Simulation summary

| crystal | space group | theory | result |
|---|---|---|---|
| Ca4Au10In3 | Cmce | r2SCAN | volume of the conventional unit cell (Z = 4) 1424 Å³ |
| metallic silver (Ag) | - | PBE | volume of the conventional unit cell 71.30 Å³; number of atoms in the cell 4; volume per atom 17.83 Å³ |